r2SCAN+rVV10 gives Cu2MgAs2 in P-3m1, trigonal (remark: the crystal is unstable) a negative of the reaction energy for O2 uptake of 11.24 eV per molecule.

r2SCAN+rVV10 predicts that Y2SiSe in I41/amd, tetragonal (remark: the crystal is unstable) has a negative of the reaction energy for O2 uptake of 11.60 eV per molecule.